Crystal & Symmetry & System & Method & Remark & Result \\
\hline
CaMgSe2 & P4/mmm & - & AM05 & - & heat of formation -1.65 eV per atom \\
carbon dioxide & Pa3̄ & - & r2SCAN+D3(BJ) & doubtful & harmonic average of the effective mass of holes over crystal directions 4.484 m_e \\
Cr₄InGeC₂ & P6₃/mmc & double counting: fixed, bands: pbesol, kelvin: 600 & PBEsol+DMFT at 600 K with a fixed double counting, paramagnetic & - & energy gap from paramagnetic DMFT 0.0 eV; ratio of the DMFT effective mass to the band mass 1.91; electronic specific heat coefficient γ per formula unit from dynamical mean-field theory 42.2 mJ/(mol K²); largest long-lived local moment along one axis in paramagnetic DMFT 0.96 Bohr magnetons; maximum root-mean-square z component of the instantaneous local moment in DMFT 2.23 Bohr magnetons \\
SmCu2Si2 & I4/mmm & - & r2SCAN meta-GGA & - & lightness in the CIE L*a*b* color space 75; redness (a*) 4; CIELAB b* (+ yellow, − blue) 1; CIELAB chroma C* 4 \\